Simulation summary

HSE06 hybrid DFT predicts that the Te_As-N_As complex in zinc blende GaAs has a total magnetic moment in charge state +1 of 0 Bohr magnetons.
HSE06 hybrid DFT predicts that the Ga_i-B_Ga complex in wurtzite GaN has a total magnetic moment in charge state +1 of 0 Bohr magnetons and a total magnetic moment in charge state 0 of 1 Bohr magnetons.
HSE06 hybrid DFT gives the Vac_Si-Te_Si complex in Si-I (remark: another spin is within 0.1 eV) a total magnetic moment in charge state 0 of 2 Bohr magnetons.
HSE06 hybrid DFT gives the Sr_Zr defect in monoclinic ZrO2 (remark: the host may rearrange around Sr_Zr(0)) a total magnetic moment in charge state 0 of 0 Bohr magnetons.
HSE06 hybrid DFT gives the Zr_Ga-Cl_O complex in β-Ga2O3 in C2/m a total magnetic moment in charge state +2 of 0 Bohr magnetons.
HSE06 hybrid DFT predicts that the Lu_Hf-C_O complex in monoclinic HfO2 (remark: the host may rearrange around C_O–Lu_Hf(+5); C_O–Lu_Hf(+5) may not be converged) has a total magnetic moment in charge state +5 of 0 Bohr magnetons.
HSE06 hybrid DFT predicts that the Mg_Sn defect in rutile SnO2 has a total magnetic moment in charge state 0 of 2 Bohr magnetons, a total magnetic moment in charge state -1 of 1 Bohr magnetons and a total magnetic moment in charge state -2 of 0 Bohr magnetons.
HSE06 hybrid DFT gives the Mg_Si-Ge_Si complex in alpha-quartz SiO2 a total magnetic moment in charge state 0 of 0 Bohr magnetons.
HSE06 hybrid DFT predicts that the H_i-Si_Al complex in α-Al2O3 has a total magnetic moment in charge state +2 of 0 Bohr magnetons, a total magnetic moment in charge state 0 of 0 Bohr magnetons and a total magnetic moment in charge state -1 of 1 Bohr magnetons.
HSE06 hybrid DFT gives the Vac_Mo-F_S complex in molybdenite (MoS2) in P63/mmc (remark: another spin is within 0.1 eV) a total magnetic moment in charge state -1 of 0 Bohr magnetons.
HSE06 hybrid DFT predicts that the Vac_Zn-Hf_In complex in ZnGaInO4 in P2/m (atomically ordered alloy) (remark: the host may rearrange around Hf_In–v_Zn(+2); a lower state of Hf_In–v_Zn(+2) may be missing) has a total magnetic moment in charge state +2 of 1 Bohr magnetons.
HSE06 hybrid DFT predicts that the Vac_C-P_C complex in C in Fd-3m has a total magnetic moment in charge state +1 of 2 Bohr magnetons, a total magnetic moment in charge state 0 of 1 Bohr magnetons and a total magnetic moment in charge state -1 of 0 Bohr magnetons.
HSE06 hybrid DFT gives Ga on Hf's site next to W on Hf's site in HfZrO4 in Pc (an ordered alloy) (remark: a level of Ga_Hf–W_Hf may be missing) a total magnetic moment in charge state +2 of 1 Bohr magnetons, a total magnetic moment in charge state +1 of 0 Bohr magnetons, a total magnetic moment in charge state 0 of 1 Bohr magnetons, a total magnetic moment in charge state -1 of 2 Bohr magnetons and a total magnetic moment in charge state -2 of 3 Bohr magnetons.